Computed values

formula; space group; functional; result
AlNaB14; Imma, #74; r²SCAN shifted to the HSE06 gap; "refractive index in the long-wavelength limit 2.81; electronic contribution to the dielectric constant 7.92; real refractive index (589 nm) 2.96; Δn (long-wavelength limit) 0.044; double refraction for 589 nm light 0.063; E_onset (direct absorption, α = 1/μm) 3.14 eV"
C12H14O2S; P-1, #2; r²SCAN+rVV10; "electron occupation of the 2p subshell per carbon atom 2.9; mean energy of the filled carbon 2p states measured from the valence band edge -4.81 eV; electron occupation of the 1s subshell per hydrogen atom 0.7; mean energy of the filled hydrogen 1s states measured from the valence band edge -5.31 eV; electron occupation of the 2p subshell per oxygen atom 4.5; mean energy of the filled oxygen 2p states measured from the valence band edge -4.07 eV"